Computed values

Ziman's formula (on r²SCAN's electron-phonon coupling, with PBEsol's spin-orbit correction) gives HfSc3N4 [#65] a temperature coefficient of the phonon-limited resistivity at 300 K of 0.525 % per K.